First-principles data

Compound  Symmetry  Method  Result
TiMnRhGe  F4̄3m, No. 216  PET-OMat-S (machine-learned potential)  volume of the conventional unit cell 214.2 Å³; number of atoms in the cell 16
NbVBr₆  I4/mmm, No. 139  r²SCAN  volume of the conventional unit cell (Z = 2) 558.6 Å³
SbB4As5  R3m  GFN1-xTB (tight binding)  volume of the conventional unit cell (hexagonal axes) 442.5 Å³; number of formula units Z 3
TiPd3Si3  Immm  r²SCAN  volume of the conventional unit cell 409.4 Å³; number of formula units Z 4